{"compound": "SnFeMgF6", "space_group": "C2", "method": "r2SCAN+U", "stiffness matrix element C44 [GPa]": 26.4, "stiffness matrix element C55 [GPa]": 31.3, "stiffness matrix element C66 [GPa]": 24.6, "stiffness matrix element C15 [GPa]": -11.2, "stiffness matrix element C25 [GPa]": 6.0, "stiffness matrix element C35 [GPa]": -1.6}
{"compound": "VAgTeO5", "space_group": "P2_1/c", "method": "DFT-r2SCAN", "stiffness matrix element C11 [GPa]": 71.4, "stiffness matrix element C12 [GPa]": 33.0, "stiffness matrix element C13 [GPa]": 57.2, "stiffness matrix element C22 [GPa]": 47.2, "stiffness matrix element C23 [GPa]": 28.5, "stiffness matrix element C33 [GPa]": 107}
{"compound": "Pd4Tm3Ge4", "space_group": "Immm", "method": "DFT-r2SCAN", "stiffness matrix element C11 [GPa]": 203, "stiffness matrix element C12 [GPa]": 88.6, "stiffness matrix element C13 [GPa]": 82.8, "stiffness matrix element C22 [GPa]": 226, "stiffness matrix element C23 [GPa]": 76.7, "stiffness matrix element C33 [GPa]": 224}
{"compound": "SiPN3", "space_group": "P21", "method": "DFT-r2SCAN", "stiffness matrix element C11 [GPa]": 257, "stiffness matrix element C12 [GPa]": 29.9, "stiffness matrix element C13 [GPa]": 77.0, "stiffness matrix element C22 [GPa]": 371, "stiffness matrix element C23 [GPa]": 52.5, "stiffness matrix element C33 [GPa]": 407}